Calculated properties

molysite (FeCl3) (space group R-3), species: Cl2 | r2SCAN | energy to give off Cl2 1.90 eV per molecule | mass that the first step gives off as Cl2 7.3 %
KLiPbCl6 (space group R3) | r2SCAN+rVV10 (remark: the crystal is unstable) | energy to give off Cl2 -1.12 eV per molecule